DFT results

Task: estimate the r²SCAN+D4 result for the (0001) surface of Li14Pt5B10C10 (space group R-3m).
Answer: γ_surf 0.20 J/m2

Q: What does r²SCAN give for the (103) surface of BaPt5Ge2 (space group Immm)?
A: The γ_surf is 0.91 J/m2.

Task: estimate the r²SCAN result for the (001) Mg5Pd6Zr surface (space group Immm) (top layer Mg2Pd2, then MgZrPd2).
Answer: γ_surf 1.11 J/m2

Q: What does r²SCAN+U give for the (111) O4RhV surface (space group Cmcm)?
A: The γ_surf is 1.34 J/m2.

Task: estimate the r²SCAN result for the (01-12) surface of rhombohedral YOF (space group R-3m) (ending in OF over Y).
Answer: γ_surf 0.85 J/m2

Task: estimate the r²SCAN result for the (11-21) Ir3Ni2Sr surface (space group P6/mmm) (no spin).
Answer: γ_surf 1.91 J/m2

Task: estimate the r²SCAN result for the (102) Ca2Ge2O7Zn surface (space group P-421m).
Answer: γ_surf 0.95 J/m2

Q: What does r²SCAN give for the (10-14) surface of Mg4InAsSe4 (space group R3m)?
A: The γ_surf is 0.63 J/m2.

Task: estimate the r²SCAN+rVV10 result for the (331) PbPo surface (space group Fm-3m).
Answer: γ_surf 0.45 J/m2

Q: What does r²SCAN give for the (110) AlFeHf surface (space group Cmcm)?
A: The γ_surf is 2.26 J/m2.

Q: What does r²SCAN give for the (1-20) surface of Ca17CuMo5ReO36 (space group P1) (remark: may be polar)?
A: The γ_surf is 0.88 J/m2.

Q: What does r²SCAN+rVV10 give for the (10-10) Cu2Zn surface (space group P-3m1)?
A: The γ_surf is 1.67 J/m2.

Q: What does rSCAN give for the (11-20) surface of CuH (space group P63mc) (5.7 Å film) (remark: doubtful: it includes the strain energy of another functional's geometry)?
A: The γ_surf is 0.48 J/m2.

Task: estimate the r²SCAN+rVV10 result for the (210) surface of BaTeS3 (space group Pnma).
Answer: γ_surf 0.37 J/m2

Q: What does r²SCAN+rVV10 give for the (201) CO2-I surface?
A: The γ_surf is 0.15 J/m2.

Q: What does r²SCAN give for the (100) CaGe2S5 surface (space group Cmce)?
A: The γ_surf is 0.18 J/m2.

Q: What does GGA-PBEsol give for the (100) CoGa2 surface (space group I4/mmm) (5.9 Å film)?
A: The γ_surf is 1.45 J/m2.

Q: What does r²SCAN give for the (100) Co2Ga3La3 surface (space group C2/m) (no spin)?
A: The γ_surf is 0.74 J/m2.

Task: estimate the r²SCAN+rVV10 result for the (001) ordered K0.5Li1.5Al2Se3 surface (space group C2/m) (remark: may be polar).
Answer: γ_surf 1.23 J/m2

Q: What does r²SCAN+rVV10 give for the (11-23) surface of Ca3(AsO4)2 (space group R-3m)?
A: The γ_surf is 0.87 J/m2.

Task: estimate the r²SCAN result for the (001) Sb2Sc3Se surface (space group Immm) (top layer a half-occupied layer of ScSe, then Sc).
Answer: γ_surf 0.86 J/m2

Task: estimate the r²SCAN result for the (001) CoMnScSi2 surface (space group P4/nmm).
Answer: γ_surf 1.89 J/m2

Q: What does r²SCAN+rVV10 give for the (0001) Pb2Sb2Te5 surface (space group P-3m1)?
A: The γ_surf is 0.16 J/m2.

Task: estimate the r²SCAN result for the (10-14) In2O6PbZn surface (space group R3).
Answer: γ_surf 1.14 J/m2

Task: estimate the r²SCAN result for the (001) O3PdSr2 surface (space group Immm).
Answer: γ_surf 0.73 J/m2

Task: estimate the r²SCAN result for the (011) Ga2O7Ti2 surface (space group P21/c).
Answer: γ_surf 1.01 J/m2

Task: estimate the r²SCAN+rVV10 result for the (10-17) AgSe8Sn4 surface (space group R-3m).
Answer: γ_surf 0.45 J/m2

Q: What does r²SCAN give for the (0001) MnSe6Ti3 surface (space group R-3)?
A: The γ_surf is 0.42 J/m2.

Task: estimate the PET-OMat-S (machine-learned potential) result for the (001) surface of Ta2NbMo8 (space group C2/m) (6.8 Å film).
Answer: γ_surf 3.11 J/m2

Q: What does r²SCAN give for the (11-20) surface of Ba3Sc2HfO9 (space group P-3m1) (ending in half a plane of O over Ba3Sc2HfO3)?
A: The γ_surf is 0.74 J/m2.

Task: estimate the r²SCAN result for the (021) surface of Pd2CuB (space group Cmcm).
Answer: γ_surf 1.49 J/m2

Q: What does r²SCAN give for the (210) surface of Mn4Ni3As4 (space group P-43m)?
A: The γ_surf is 1.24 J/m2.